[r2SCANh] NaCl-type lithium bromide: cell volume V (Z = 4) = 164.6 Å³
[r2SCAN meta-GGA] Ba₂Zn₂SiIn (space group P6̄m2): cell volume V (6 atoms) = 178.7 Å³
[SevenNet-l3i5 (machine-learned potential)] Nd2CN2O2 (space group P-3m1): cell volume (Z = 1) = 111.4 Å³
[DFT (PBE)] ScFeNiSi₃ (space group I4/mmm): volume of the conventional unit cell (24 atoms) = 346.3 Å³
[r2SCAN+rVV10] Sb₄P₃S (space group Pm): volume of the unit cell (8 atoms) = 186.5 Å³
[HSEsol] Ir6Ge2Si (space group P-6): conventional cell volume = 127.3 Å³, number of atoms in the cell = 9
[DFT (PBEsol)] YbAgBi (space group P6₃mc): conventional cell volume (Z = 2) = 149.9 Å³, volume per atom = 24.99 Å³
[r2SCAN+U] Ti₃SiO₆ (space group Cmcm): unit-cell volume = 857.6 Å³, number of formula units Z = 8
[DFT (PBEsol)] LaAlF₆ (space group Fm3̄m): unit cell volume = 564.5 Å³, number of formula units Z = 4
[r2SCAN meta-GGA] ZrTiZnIn (space group P4mm): unit cell volume = 74.32 Å³, number of atoms in the cell = 4, volume per atom = 18.58 Å³
[HSE06+D3] ZrSe₂S (space group P2₁/m): volume of the unit cell (8 atoms) = 172.5 Å³, volume per atom = 21.56 Å³
[DFT (PBEsol)] ordered chalcopyrite zinc tin phosphide: unit cell volume = 356.8 Å³, number of formula units Z = 4, volume per atom = 22.30 Å³
[vdW-DF3-opt1] indium(I) bromide (space group Fm3̄m): unit cell volume (8 atoms) = 276.0 Å³, volume per atom = 34.50 Å³
[r2SCAN meta-GGA] Au₂In₂Ga (space group P6₃/mmc): unit-cell volume = 219.8 Å³, number of atoms in the cell = 10
[r2SCAN meta-GGA] Hf₄CN (space group Imma): cell volume (Z = 4) = 380.6 Å³
[SG4] CuGa₃P₂Te₂ (space group P4̄m2): volume of the conventional unit cell = 184.9 Å³, number of formula units Z = 1